orthorhombic Pt-Al compound Pt$_{2}$Al (#51) by r2SCAN meta-GGA -> Re ε$_{r}$ at 633 nm wavelength -2.9, absorptive part ε$_{2}$ of the complex permittivity for 633 nm light 37
Sc2RhGa3 (Fmmm) by r2SCAN meta-GGA -> 400–700 nm absorption cross section per volume of a sphere in water in the small-particle limit 15 μm²/μm³, 700–1350 nm absorption cross section per volume of a sphere in water in the small-particle limit 4.8 μm²/μm³